r2SCAN run on MgCo2Ge2 in I4/mmm finished: plasma frequency = 4.32 eV, v_F,rms = 5.31 ×10⁵ m/s, product of electrical resistivity ρ and carrier mean free path λ = 14.2 ×10⁻¹⁶ Ω m², minimum plasma frequency = 3.85 eV, largest principal plasma frequency = 5.13 eV, ρ × λ (best axis) = 10.5 ×10⁻¹⁶ Ω m²
r2SCAN run on Zr3ZnC in Cmmm finished: plasma frequency = 3.10 eV, v_F,rms = 3.53 ×10⁵ m/s, product of electrical resistivity ρ and carrier mean free path λ = 19.6 ×10⁻¹⁶ Ω m², minimum plasma frequency = 2.01 eV, largest principal plasma frequency = 4.39 eV, ρ × λ (best axis) = 10.7 ×10⁻¹⁶ Ω m²
r2SCAN run on ordered RhIn0.5Ga0.5 in P4/mmm finished: plasma frequency = 5.46 eV, v_F,rms = 7.52 ×10⁵ m/s, product of electrical resistivity ρ and carrier mean free path λ = 13.4 ×10⁻¹⁶ Ω m², minimum plasma frequency = 5.14 eV, largest principal plasma frequency = 6.05 eV, ρ × λ (best axis) = 10.0 ×10⁻¹⁶ Ω m²
r2SCAN run on La-Sc-Al compound LaScAl in P4/nmm finished: plasma frequency = 3.17 eV, v_F,rms = 3.72 ×10⁵ m/s, product of electrical resistivity ρ and carrier mean free path λ = 20.4 ×10⁻¹⁶ Ω m², minimum plasma frequency = 1.69 eV, largest principal plasma frequency = 3.70 eV, ρ × λ (best axis) = 15.7 ×10⁻¹⁶ Ω m²
r2SCAN run on Y2Ni3IrSi4 (yttrium nickel iridium silicide) in P-4m2 finished: plasma frequency = 4.54 eV, v_F,rms = 5.19 ×10⁵ m/s, product of electrical resistivity ρ and carrier mean free path λ = 13.1 ×10⁻¹⁶ Ω m², minimum plasma frequency = 3.77 eV, largest principal plasma frequency = 4.87 eV, ρ × λ (best axis) = 11.3 ×10⁻¹⁶ Ω m²
r2SCAN run on Pd4AgAu5 in P4/mmm finished: plasma frequency = 5.60 eV, v_F,rms = 7.56 ×10⁵ m/s, product of electrical resistivity ρ and carrier mean free path λ = 14.1 ×10⁻¹⁶ Ω m², minimum plasma frequency = 5.34 eV, largest principal plasma frequency = 5.73 eV, ρ × λ (best axis) = 13.1 ×10⁻¹⁶ Ω m²
r2SCAN run on MgBe13 in Fm-3c finished: plasma frequency = 3.51 eV, v_F,rms = 6.16 ×10⁵ m/s, product of electrical resistivity ρ and carrier mean free path λ = 26.1 ×10⁻¹⁶ Ω m²
r2SCAN run on Ta7P4 (tantalum phosphide) in C2/m finished: plasma frequency = 2.63 eV, v_F,rms = 2.96 ×10⁵ m/s, product of electrical resistivity ρ and carrier mean free path λ = 22.6 ×10⁻¹⁶ Ω m², minimum plasma frequency = 2.50 eV, largest principal plasma frequency = 2.89 eV, ρ × λ (best axis) = 19.5 ×10⁻¹⁶ Ω m²
r2SCAN run on Sc-Au-Sn compound ScAu2Sn in Cmcm finished: plasma frequency = 4.25 eV, v_F,rms = 7.32 ×10⁵ m/s, product of electrical resistivity ρ and carrier mean free path λ = 20.7 ×10⁻¹⁶ Ω m², minimum plasma frequency = 3.18 eV, largest principal plasma frequency = 5.64 eV, ρ × λ (best axis) = 12.2 ×10⁻¹⁶ Ω m²
r2SCAN run on Mn-Au compound MnAu3 in P4/mmm finished: plasma frequency = 5.88 eV, v_F,rms = 8.25 ×10⁵ m/s, product of electrical resistivity ρ and carrier mean free path λ = 12.2 ×10⁻¹⁶ Ω m², minimum plasma frequency = 5.43 eV, largest principal plasma frequency = 6.09 eV, ρ × λ (best axis) = 11.4 ×10⁻¹⁶ Ω m²
r2SCAN run on Ni9Sn2S2 (nickel tin sulfide) in I-4m2 finished: plasma frequency = 3.05 eV, v_F,rms = 3.01 ×10⁵ m/s, product of electrical resistivity ρ and carrier mean free path λ = 16.7 ×10⁻¹⁶ Ω m², minimum plasma frequency = 1.89 eV, largest principal plasma frequency = 3.49 eV, ρ × λ (best axis) = 12.8 ×10⁻¹⁶ Ω m²
r2SCAN run on Ba-Mg-In compound Ba8MgIn2 in Immm finished: plasma frequency = 1.49 eV, v_F,rms = 2.51 ×10⁵ m/s, product of electrical resistivity ρ and carrier mean free path λ = 59.0 ×10⁻¹⁶ Ω m², minimum plasma frequency = 1.24 eV, largest principal plasma frequency = 1.67 eV, ρ × λ (best axis) = 47.9 ×10⁻¹⁶ Ω m²